La2PoTe in P4/mmm / HSEsol / unit cell volume (4 atoms): 135.5 Å³
Hf3Ru2Ga in P4/mmm / PET-OMat-S (machine-learned potential) / unit cell volume: 105.1 Å³ / number of formula units Z: 1 / volume per atom: 17.51 Å³